First-principles data

* Pd<sub>2</sub>PtCu in No. 65: r²SCAN interband ε2 (0.5 eV) 109, interband ε2 (0.75 eV) 53, interband ε2 (1 eV) 35, interband ε2 (1.25 eV) 25, interband ε2 (1.5 eV) 21, interband ε2 (2 eV) 16
* ZrTeSeS in P21/m: r²SCAN+rVV10 interband ε2 (3 eV) 11, interband ε2 (5 eV) 9.7
* Ca2MgScS4 in P2/m: r²SCAN interband ε2 (3 eV) 0.48, interband ε2 (5 eV) 4.9
* BaCo<sub>6</sub>As<sub>4</sub> in No. 139: r²SCAN interband ε2 (0.5 eV) 47, interband ε2 (0.75 eV) 43, interband ε2 (1 eV) 36, interband ε2 (1.25 eV) 27, interband ε2 (1.5 eV) 22, interband ε2 (2 eV) 14
* AcFePH in No. 129: r²SCAN interband ε2 (3 eV) 9.3, interband ε2 (5 eV) 7.3
* Hf3RhCu2Al3 in P-62m: r²SCAN interband ε2 (3 eV) 15, interband ε2 (5 eV) 9.1
* pyrite-type PbO<sub>2</sub> in No. 205: r²SCAN interband ε2 (0.5 eV) 5.5, interband ε2 (0.75 eV) 5.9, interband ε2 (1 eV) 4.3, interband ε2 (1.25 eV) 4.1, interband ε2 (1.5 eV) 2.9, interband ε2 (2 eV) 2.7
* C15 LaNi<sub>2</sub>: r²SCAN interband ε2 (3 eV) 21, interband ε2 (5 eV) 8.3
* Sr<sub>2</sub>IrAuC in No. 123: r²SCAN interband ε2 (3 eV) 5.9, interband ε2 (5 eV) 3.6
* NiZn<sub>4</sub> in No. 87: r²SCAN interband ε2 (3 eV) 16, interband ε2 (5 eV) 6.4
* ScHf<sub>4</sub>P<sub>5</sub> in No. 166: r²SCAN interband ε2 (3 eV) 9.9, interband ε2 (5 eV) 10
* Sr<sub>2</sub>Pd<sub>6</sub>GaAs in No. 166: r²SCAN interband ε2 (0.5 eV) 40, interband ε2 (0.75 eV) 50, interband ε2 (1 eV) 39, interband ε2 (1.25 eV) 26, interband ε2 (1.5 eV) 20, interband ε2 (2 eV) 16
* Sc<sub>3</sub>CuGe<sub>3</sub> in No. 12: r²SCAN interband ε2 (3 eV) 13, interband ε2 (5 eV) 11
* ScPd<sub>15</sub>Cu<sub>4</sub> in No. 123: r²SCAN interband ε2 (0.5 eV) 119, interband ε2 (0.75 eV) 54, interband ε2 (1 eV) 39, interband ε2 (1.25 eV) 29, interband ε2 (1.5 eV) 24, interband ε2 (2 eV) 19
* ScCuZn<sub>4</sub> in No. 51: r²SCAN interband ε2 (3 eV) 14, interband ε2 (5 eV) 6.7
* SrInGe in No. 62: r²SCAN interband ε2 (0.5 eV) 21, interband ε2 (0.75 eV) 25, interband ε2 (1 eV) 17, interband ε2 (1.25 eV) 21, interband ε2 (1.5 eV) 20, interband ε2 (2 eV) 21
* Ba2IrZnN in P4/mmm: r²SCAN+rVV10 interband ε2 (0.5 eV) 35, interband ε2 (0.75 eV) 24, interband ε2 (1 eV) 24, interband ε2 (1.25 eV) 21, interband ε2 (1.5 eV) 17, interband ε2 (2 eV) 9.0
* rocksalt ScS: r²SCAN interband ε2 (0.5 eV) 3.4, interband ε2 (0.75 eV) 1.7, interband ε2 (1 eV) 1.3, interband ε2 (1.25 eV) 1.3, interband ε2 (1.5 eV) 1.3, interband ε2 (2 eV) 1.7
* BaPdSn in No. 14: r²SCAN interband ε2 (3 eV) 8.2, interband ε2 (5 eV) 5.4
* BaYPd<sub>2</sub>In<sub>4</sub> in No. 38: r²SCAN interband ε2 (0.5 eV) 68, interband ε2 (0.75 eV) 45, interband ε2 (1 eV) 27, interband ε2 (1.25 eV) 26, interband ε2 (1.5 eV) 23, interband ε2 (2 eV) 23
* ScPt<sub>3</sub>Al<sub>2</sub> in No. 194: r²SCAN interband ε2 (3 eV) 12, interband ε2 (5 eV) 10
* Sc<sub>4</sub>Os<sub>7</sub>Ge<sub>6</sub> in No. 229: r²SCAN interband ε2 (3 eV) 17, interband ε2 (5 eV) 9.7
* ZrV<sub>5</sub>Mo<sub>6</sub> in No. 71: r²SCAN interband ε2 (3 eV) 24, interband ε2 (5 eV) 15
* MnPtZn<sub>2</sub> in No. 139: r²SCAN interband ε2 (3 eV) 13, interband ε2 (5 eV) 7.8
* Ca<sub>2</sub>Mg<sub>5</sub>Zn<sub>4</sub> in No. 71: r²SCAN interband ε2 (3 eV) 6.2, interband ε2 (5 eV) 2.4
* Pd<sub>8</sub>CuGe<sub>2</sub> in No. 71: r²SCAN interband ε2 (3 eV) 11, interband ε2 (5 eV) 5.5
* AuInGa2 in R3m: r²SCAN interband ε2 (3 eV) 10, interband ε2 (5 eV) 2.8
* Li2MgIr in P-43m: r²SCAN interband ε2 (0.5 eV) 14, interband ε2 (0.75 eV) 19, interband ε2 (1 eV) 37, interband ε2 (1.25 eV) 42, interband ε2 (1.5 eV) 31, interband ε2 (2 eV) 17
* Sr2Ag3In in Cm: r²SCAN interband ε2 (0.5 eV) 86, interband ε2 (0.75 eV) 62, interband ε2 (1 eV) 35, interband ε2 (1.25 eV) 24, interband ε2 (1.5 eV) 21, interband ε2 (2 eV) 15
* HfTa<sub>3</sub>C<sub>2</sub> in No. 164: r²SCAN interband ε2 (0.5 eV) 47, interband ε2 (0.75 eV) 31, interband ε2 (1 eV) 22, interband ε2 (1.25 eV) 22, interband ε2 (1.5 eV) 21, interband ε2 (2 eV) 19
* Ti<sub>2</sub>V<sub>3</sub>Mo<sub>4</sub> in No. 164: r²SCAN interband ε2 (3 eV) 19, interband ε2 (5 eV) 14
* Cu6InAl6 in Immm: r²SCAN interband ε2 (3 eV) 12, interband ε2 (5 eV) 5.7